First-principles data

| formula | symmetry | case | functional | remark | result |
|---|---|---|---|---|---|
| 2H-molybdenum(IV) selenide | No. 194 | p-type transport | r²SCAN + spin-orbit coupling | The undoped crystal's own electrons and holes change the coefficient by 10 μV/K or more up to 10¹⁸ per cm³ at 900 K, and the second set's often at heavier doping and lower temperature too. Those values hang on the gap, and on giving electrons and holes the same relaxation time. r2SCAN usually makes a gap too narrow. HSE06 gives these bands a gap of 1.46 eV | maximum PF/τ at 300 K with a Seebeck coefficient of at least 100 μV/K in magnitude 4.4 ×10¹⁰ W/(m K² s); maximum PF/τ at 600 K with a Seebeck coefficient of at least 100 μV/K in magnitude 15 ×10¹⁰ W/(m K² s) |
| Mg₃HgSe₄ | No. 31 | electrons as charge carriers | HSE06 + spin-orbit coupling | - | maximum PF/τ at 300 K 1.8 ×10¹⁰ W/(m K² s); maximum PF/τ at 600 K 4.9 ×10¹⁰ W/(m K² s); maximum PF/τ at 900 K 8.6 ×10¹⁰ W/(m K² s) |
| Mg₂TaN₃ | No. 36 | electrons as charge carriers | HSE06 + spin-orbit coupling | - | maximum PF/τ at 300 K with a Seebeck coefficient of at least 100 μV/K in magnitude 6.5 ×10¹⁰ W/(m K² s) |
| Ca₂ZnBi₂ | No. 36 | p-type transport | r²SCAN + spin-orbit coupling | The undoped crystal's own electrons and holes change the coefficient by 10 μV/K or more up to 10¹⁹ per cm³ at 300 K, up to 10²⁰ at 600 K and up to 10²⁰ at 900 K, and the second set's often at heavier doping and lower temperature too. Those values, of which some even have their sign reversed, hang on the overlap, and on giving electrons and holes the same relaxation time. r2SCAN can close a real gap. HSE06 gives these bands no gap | maximum PF/τ at 300 K 1.8 ×10¹⁰ W/(m K² s); maximum PF/τ at 600 K 6.2 ×10¹⁰ W/(m K² s); maximum PF/τ at 900 K 12 ×10¹⁰ W/(m K² s) |
| Sr₂TeS | No. 166 | p-type transport | HSE06 + spin-orbit coupling | - | maximum PF/τ at 900 K with a Seebeck coefficient of at least 100 μV/K in magnitude 16 ×10¹⁰ W/(m K² s) |
| SrAg2SnSe4 | I222 | electrons | r²SCAN + spin-orbit coupling | The undoped crystal's own electrons and holes change the coefficient by 10 μV/K or more up to 10¹⁹ per cm³ at 600 K and up to 10¹⁹ at 900 K, and the second set's often at heavier doping and lower temperature too. Those values hang on the gap, and on giving electrons and holes the same relaxation time. r2SCAN usually makes a gap too narrow. HSE06 gives these bands a gap of 0.62 eV | maximum PF/τ at 300 K with a Seebeck coefficient of at least 100 μV/K in magnitude 2.2 ×10¹⁰ W/(m K² s); maximum PF/τ at 600 K with a Seebeck coefficient of at least 100 μV/K in magnitude 7.8 ×10¹⁰ W/(m K² s) |
| Ba₂Cu₂HfS₅ | No. 12 | electrons as charge carriers | r²SCAN + spin-orbit coupling | The undoped crystal's own electrons and holes change the coefficient by 10 μV/K or more up to 10¹⁹ per cm³ at 600 K and up to 10¹⁹ at 900 K, and the second set's often at heavier doping and lower temperature too. Those values hang on the gap, and on giving electrons and holes the same relaxation time. r2SCAN usually makes a gap too narrow. HSE06 gives these bands a gap of 1.07 eV | maximum PF/τ at 300 K 5.1 ×10¹⁰ W/(m K² s); maximum PF/τ at 600 K 15 ×10¹⁰ W/(m K² s); maximum PF/τ at 900 K 24 ×10¹⁰ W/(m K² s) |
| BiCdSe₂I | No. 12 | p-type transport | r²SCAN + spin-orbit coupling | The undoped crystal's own electrons and holes change the coefficient by 10 μV/K or more up to 10¹⁸ per cm³ at 900 K, and the second set's often at heavier doping and lower temperature too. Those values hang on the gap, and on giving electrons and holes the same relaxation time. r2SCAN usually makes a gap too narrow. HSE06 gives these bands a gap of 1.58 eV | maximum PF/τ at 300 K 20 ×10¹⁰ W/(m K² s); maximum PF/τ at 600 K 43 ×10¹⁰ W/(m K² s); maximum PF/τ at 900 K 57 ×10¹⁰ W/(m K² s) |
| CdC4N2H4Cl2 | C2/m | holes | r²SCAN + spin-orbit coupling | - | maximum PF/τ at 300 K 14 ×10¹⁰ W/(m K² s); maximum PF/τ at 600 K 36 ×10¹⁰ W/(m K² s); maximum PF/τ at 900 K 48 ×10¹⁰ W/(m K² s) |
| Ba₄Hf₃O₁₀ | No. 139 | p-type transport | r²SCAN + spin-orbit coupling | - | maximum PF/τ at 600 K 36 ×10¹⁰ W/(m K² s); maximum PF/τ at 900 K 41 ×10¹⁰ W/(m K² s) |
| lanthanum dititanate (La₂Ti₂O₇) | No. 12 | p-type transport | HSE06 + spin-orbit coupling | - | maximum PF/τ at 300 K 16 ×10¹⁰ W/(m K² s); maximum PF/τ at 600 K 25 ×10¹⁰ W/(m K² s); maximum PF/τ at 900 K 28 ×10¹⁰ W/(m K² s) |
| Ca3PbH2 | Cmcm | holes | r²SCAN + spin-orbit coupling | The undoped crystal's own electrons and holes change the coefficient by 10 μV/K or more up to 10¹⁸ per cm³ at 300 K, up to 10¹⁹ at 600 K and up to 10²⁰ at 900 K, and the second set's often at heavier doping and lower temperature too. Those values, of which some even have their sign reversed, hang on the gap, and on giving electrons and holes the same relaxation time. r2SCAN usually makes a gap too narrow. HSE06 gives these bands a gap of 0.26 eV | maximum PF/τ at 300 K 4.0 ×10¹⁰ W/(m K² s); maximum PF/τ at 600 K 10 ×10¹⁰ W/(m K² s); maximum PF/τ at 900 K 16 ×10¹⁰ W/(m K² s) |
| PbAl2S4 | Cccm | electrons | r²SCAN + spin-orbit coupling | - | maximum PF/τ at 300 K 6.4 ×10¹⁰ W/(m K² s); maximum PF/τ at 600 K 14 ×10¹⁰ W/(m K² s); maximum PF/τ at 900 K 20 ×10¹⁰ W/(m K² s) |
| cubic rubidium hexaiodostannate(IV) | - | electrons as charge carriers | HSE06 + spin-orbit coupling | - | maximum PF/τ at 300 K 2.0 ×10¹⁰ W/(m K² s); maximum PF/τ at 600 K 5.5 ×10¹⁰ W/(m K² s); maximum PF/τ at 900 K 9.8 ×10¹⁰ W/(m K² s) |
| hafnium titanate (HfTiO₄) | No. 119 | electrons as charge carriers | HSE06 + spin-orbit coupling | - | maximum PF/τ at 300 K 9.6 ×10¹⁰ W/(m K² s); maximum PF/τ at 600 K 21 ×10¹⁰ W/(m K² s); maximum PF/τ at 900 K 30 ×10¹⁰ W/(m K² s) |
| BaCaZnSb₂ | No. 36 | p-type transport | r²SCAN + spin-orbit coupling | The undoped crystal's own electrons and holes change the coefficient by 10 μV/K or more up to 10¹⁸ per cm³ at 300 K, up to 10¹⁹ at 600 K and up to 10¹⁹ at 900 K, and the second set's often at heavier doping and lower temperature too. Those values, of which some even have their sign reversed, hang on the gap, and on giving electrons and holes the same relaxation time. r2SCAN usually makes a gap too narrow. HSE06 gives these bands a gap of 0.36 eV | maximum PF/τ at 300 K with a Seebeck coefficient of at least 100 μV/K in magnitude 3.4 ×10¹⁰ W/(m K² s) |